| Compound | Symmetry | Theory | Remark | Magnetic moment per formula unit [μB] |
|---|---|---|---|---|
| CaY2S3 | #139 | r2SCAN | - | 0.00 |
| PtInGa | #129 | r2SCAN | - | 0.00 |
| Cs2Mg3W4O16 | #122 | r2SCAN+U | - | 0.00 |
| TiTa5Be2B | #42 | r2SCAN | - | 0.00 |
| V2MnCoIr2Al2 | #115 | r2SCAN | - | 0.42 |
| ZnBeTe2 | #115 | HSE06 | - | 0.00 |
| RbNdO2 | #166 | r2SCAN | other calculations of this phase find no net moment | 3.0 |
| RbTlTe3 | #15 | r2SCAN+rVV10 | - | 0.00 |
| Mn3MoN4 | P-43m | r2SCAN | - | 0.00 |
| BaLaFeRuO6 | #113 | PBEsol | another spin order may be lower | 5.63 |
| Y2MgGa2 | #127 | PBE | - | 0.00 |
| CaCr2Ge2O8 | #165 | PBE+U | - | 0.00 |
| Na3TlLa4Se8 | #166 | r2SCAN+rVV10 | - | 0.00 |
| Ag4(SeO3)Se | P213 | HSE06 | - | 0.00 |
| sodium molybdate (Na2MoO4) | #15 | r2SCAN | - | 0.00 |
| manganese metastannate (MnSnO3) | #161 | r2SCAN | - | 0.00 |